DFT results

When NaC6O3N3H15Br in P31c is calculated with the Bethe-Salpeter equation (on r2SCAN's bands), the S1 exciton binding energy (BSE) is 1.041 eV, the singlet–triplet exchange splitting of the lowest exciton is 167.9 meV, the oscillator strength of the first bright exciton along its strongest polarization direction is 0.8 per nm³, the total oscillator strength per unit volume of the lowest-energy bright exciton is 0.55 per nm³, the splitting between the lowest singlet and the first non-dark singlet is 0.000 meV and the energy of the first bright exciton relative to the lowest singlet exciton is 0.000 meV.